CrCo2Rh9 (P4/mmm, no. 123)
functional: DFT-r2SCAN
modulus of the cobalt nuclear quadrupole coupling e²Qq/h: 36.3 MHz
highest pure quadrupole resonance frequency of cobalt: 7.78 MHz

La3FeIn3Ge2 (P-62m, no. 189)
functional: DFT-r2SCAN
modulus of the germanium nuclear quadrupole coupling e²Qq/h: 54.5 MHz
highest pure quadrupole resonance frequency of germanium: 9.09 MHz

La4Cu4O4SeS3 (P4mm, no. 99)
functional: DFT-r2SCAN
modulus of the oxygen nuclear quadrupole coupling e²Qq/h: 0.530 MHz
highest pure quadrupole resonance frequency of oxygen: 0.159 MHz
zz component of the Se electric-field-gradient tensor in its principal axis system: -2.50 ×10²¹ V/m²
EFG asymmetry parameter η at the Se site: 0.00

ZrMn4Si2 (P42/mnm)
functional: DFT-r2SCAN
modulus of the manganese nuclear quadrupole coupling e²Qq/h: 23.0 MHz
highest pure quadrupole resonance frequency of manganese: 6.83 MHz
zz component of the Si electric-field-gradient tensor in its principal axis system: 1.84 ×10²¹ V/m²
EFG asymmetry parameter η at the Si site: 0.71

Sc3Ru2Ga (P4/mmm, no. 123)
functional: DFT-r2SCAN
modulus of the gallium nuclear quadrupole coupling e²Qq/h: 11.7 MHz
highest pure quadrupole resonance frequency of gallium: 5.83 MHz

Zr3RuO (Cmcm, no. 63)
functional: DFT-r2SCAN
modulus of the oxygen nuclear quadrupole coupling e²Qq/h: 0.717 MHz
highest pure quadrupole resonance frequency of oxygen: 0.215 MHz

ScIr2Ga (P4/mmm, no. 123)
functional: DFT-r2SCAN
modulus of the gallium nuclear quadrupole coupling e²Qq/h: 12.7 MHz
highest pure quadrupole resonance frequency of gallium: 6.37 MHz

Sr2ZnZrSe5 (Cmc21, no. 36)
functional: r²SCAN+rVV10
modulus of the zirconium nuclear quadrupole coupling e²Qq/h: 22.9 MHz
highest pure quadrupole resonance frequency of zirconium: 6.84 MHz

Mg4Pt7Ga6 (Im-3m, no. 229)
functional: DFT-r2SCAN
modulus of the gallium nuclear quadrupole coupling e²Qq/h: 18.9 MHz
highest pure quadrupole resonance frequency of gallium: 9.43 MHz

Ba2ZnGa3Ge4 (P-4m2, no. 115)
functional: DFT-r2SCAN
modulus of the zinc nuclear quadrupole coupling e²Qq/h: 0.228 MHz
highest pure quadrupole resonance frequency of zinc: 0.068 MHz

MoNiRu (P21/m)
functional: DFT-r2SCAN
modulus of the nickel nuclear quadrupole coupling e²Qq/h: 6.37 MHz
highest pure quadrupole resonance frequency of nickel: 3.19 MHz
zz component of the Ru electric-field-gradient tensor in its principal axis system: -2.60 ×10²¹ V/m²
EFG asymmetry parameter η at the Ru site: 0.57
modulus of the ruthenium nuclear quadrupole coupling e²Qq/h: 28.9 MHz
highest pure quadrupole resonance frequency of ruthenium: 8.20 MHz

BaMg2Ni9 (R-3m, no. 166)
functional: DFT-r2SCAN
modulus of the magnesium nuclear quadrupole coupling e²Qq/h: 0.738 MHz
highest pure quadrupole resonance frequency of magnesium: 0.221 MHz

EuMgRh (P-62m, no. 189)
functional: DFT-r2SCAN
modulus of the magnesium nuclear quadrupole coupling e²Qq/h: 3.07 MHz
highest pure quadrupole resonance frequency of magnesium: 0.903 MHz

CuMgNiF6 (P42nm, no. 102)
functional: r²SCAN+U
modulus of the magnesium nuclear quadrupole coupling e²Qq/h: 4.90 MHz
highest pure quadrupole resonance frequency of magnesium: 1.32 MHz
zz component of the Ni electric-field-gradient tensor in its principal axis system: -3.72 ×10²¹ V/m²
EFG asymmetry parameter η at the Ni site: 0.03
modulus of the nickel nuclear quadrupole coupling e²Qq/h: 14.6 MHz
highest pure quadrupole resonance frequency of nickel: 7.28 MHz

K4ZnPu3O12 (Im-3m, no. 229)
functional: r²SCAN+U
modulus of the zinc nuclear quadrupole coupling e²Qq/h: 4.26 MHz
highest pure quadrupole resonance frequency of zinc: 1.28 MHz

CoRuSb6 (C2/m, no. 12)
functional: DFT-r2SCAN
modulus of the ruthenium nuclear quadrupole coupling e²Qq/h: 36.9 MHz
highest pure quadrupole resonance frequency of ruthenium: 11.0 MHz

Sc8Co2In (C2/m, no. 12)
functional: DFT-r2SCAN
modulus of the indium nuclear quadrupole coupling e²Qq/h: 68.2 MHz
highest pure quadrupole resonance frequency of indium: 11.3 MHz

LaAu2Al (Pnma, no. 62)
functional: DFT-r2SCAN
modulus of the aluminum nuclear quadrupole coupling e²Qq/h: 2.54 MHz
highest pure quadrupole resonance frequency of aluminum: 0.722 MHz

Ta2Ru5As (Pbam, no. 55)
functional: DFT-r2SCAN
modulus of the arsenic nuclear quadrupole coupling e²Qq/h: 80.1 MHz
highest pure quadrupole resonance frequency of arsenic: 42.1 MHz

RbInGa2Cl8 (P-3, no. 147)
functional: r²SCAN+rVV10
modulus of the indium nuclear quadrupole coupling e²Qq/h: 63.9 MHz
highest pure quadrupole resonance frequency of indium: 10.7 MHz
zz component of the Ga electric-field-gradient tensor in its principal axis system: -0.28 ×10²¹ V/m²
EFG asymmetry parameter η at the Ga site: 0.00
modulus of the gallium nuclear quadrupole coupling e²Qq/h: 1.17 MHz
highest pure quadrupole resonance frequency of gallium: 0.583 MHz

Y3AgAl3Si2 (P-62m, no. 189)
functional: DFT-r2SCAN
modulus of the aluminum nuclear quadrupole coupling e²Qq/h: 2.67 MHz
highest pure quadrupole resonance frequency of aluminum: 0.734 MHz
zz component of the Si electric-field-gradient tensor in its principal axis system: -3.58 ×10²¹ V/m²
EFG asymmetry parameter η at the Si site: 0.00

TlGeAsO6 (P312)
functional: DFT-r2SCAN
modulus of the oxygen nuclear quadrupole coupling e²Qq/h: 7.59 MHz
highest pure quadrupole resonance frequency of oxygen: 2.20 MHz

CsK2NpO5 (Immm, no. 71)
functional: DFT-r2SCAN
modulus of the potassium nuclear quadrupole coupling e²Qq/h: 2.83 MHz
highest pure quadrupole resonance frequency of potassium: 1.52 MHz
zz component of the Np electric-field-gradient tensor in its principal axis system: -47.0 ×10²¹ V/m²
EFG asymmetry parameter η at the Np site: 0.02

Ni(NH3)2Br2 (C2/m, no. 12)
functional: r²SCAN+U+rVV10
modulus of the nitrogen nuclear quadrupole coupling e²Qq/h: 2.49 MHz
highest pure quadrupole resonance frequency of nitrogen: 1.90 MHz
zz component of the Br electric-field-gradient tensor in its principal axis system: -14.0 ×10²¹ V/m²
EFG asymmetry parameter η at the Br site: 0.26
modulus of the bromine nuclear quadrupole coupling e²Qq/h: 104 MHz
highest pure quadrupole resonance frequency of bromine: 52.7 MHz

NiCu6Ga (I4/mmm, no. 139)
functional: DFT-r2SCAN
modulus of the gallium nuclear quadrupole coupling e²Qq/h: 9.02 MHz
highest pure quadrupole resonance frequency of gallium: 4.51 MHz

TbNiGe (Pnma)
functional: DFT-r2SCAN
modulus of the germanium nuclear quadrupole coupling e²Qq/h: 30.4 MHz
highest pure quadrupole resonance frequency of germanium: 5.03 MHz

SrCuGe (Imm2, no. 44)
functional: DFT-r2SCAN
modulus of the germanium nuclear quadrupole coupling e²Qq/h: 66.2 MHz
highest pure quadrupole resonance frequency of germanium: 11.0 MHz

TiNbC (R-3m)
functional: DFT-r2SCAN
modulus of the niobium nuclear quadrupole coupling e²Qq/h: 11.7 MHz
highest pure quadrupole resonance frequency of niobium: 1.96 MHz
zz component of the C electric-field-gradient tensor in its principal axis system: 0.53 ×10²¹ V/m²
EFG asymmetry parameter η at the C site: 0.00

CsCuF6 (R-3m, no. 166)
functional: DFT-r2SCAN
modulus of the copper nuclear quadrupole coupling e²Qq/h: 1.23 MHz
highest pure quadrupole resonance frequency of copper: 0.614 MHz
zz component of the F electric-field-gradient tensor in its principal axis system: 32.0 ×10²¹ V/m²
EFG asymmetry parameter η at the F site: 0.04

YAgMgF6 (P42nm, no. 102)
functional: DFT-r2SCAN
modulus of the magnesium nuclear quadrupole coupling e²Qq/h: 1.85 MHz
highest pure quadrupole resonance frequency of magnesium: 0.512 MHz

Zr3Co2RhGa3 (P-62m, no. 189)
functional: DFT-r2SCAN
modulus of the gallium nuclear quadrupole coupling e²Qq/h: 16.1 MHz
highest pure quadrupole resonance frequency of gallium: 8.11 MHz

Nb2CoAl3 (P63/mmc, no. 194)
functional: DFT-r2SCAN
modulus of the cobalt nuclear quadrupole coupling e²Qq/h: 31.7 MHz
highest pure quadrupole resonance frequency of cobalt: 6.79 MHz
zz component of the Al electric-field-gradient tensor in its principal axis system: -1.15 ×10²¹ V/m²
EFG asymmetry parameter η at the Al site: 0.24
modulus of the aluminum nuclear quadrupole coupling e²Qq/h: 4.06 MHz
highest pure quadrupole resonance frequency of aluminum: 1.20 MHz